Computed values

Q: What does PBEsol give for Al2As5In5P2 (space group R3m)?
A: The volume of the conventional unit cell (hexagonal axes, 42 atoms) is 1086 Å³ and the volume per atom is 25.85 Å³.

Task: estimate the PBE result for InCu3O2 (space group P2).
Answer: unit cell volume 193.9 Å³ and number of formula units Z 2

Q: What does r2SCAN-L give for Ta3RuCd2 (space group P4/mmm)?
A: The unit cell volume is 108.8 Å³ and the number of formula units Z is 1.

Q: What does PET-OMat-S (machine-learned potential) give for AsMnPt (space group F-43m)?
A: The unit cell volume (Z = 4) is 217.0 Å³ and the volume per atom is 18.09 Å³.